According to r2SCAN+rVV10, cubic TiC(100) with an antiferroelectric PbZrO₃(001) (distorted by relaxation) overlayer (remark: this method missed its lab check) has a static permittivity of the film's bulk crystal along the normal of 89.1 and an electronic permittivity of the film's bulk crystal along the normal of 5.72. At the r2SCAN+rVV10 level, Pnma YF3(010) on P42/mnm RuO2(100) (remark: this method missed its lab check) shows a static permittivity of the film's bulk crystal along the normal of 8.93 and an electronic permittivity of the film's bulk crystal along the normal of 2.59.